Crystal	Space group	Functional	Remark	Result
KMnZnSb2	I-4m2	r2SCAN	-	magnetic moment 4.0 μB per formula unit
CrV3O7	P-1	r2SCAN+U	the magnetic order is undecided	net magnetic moment 7.00 μB/formula unit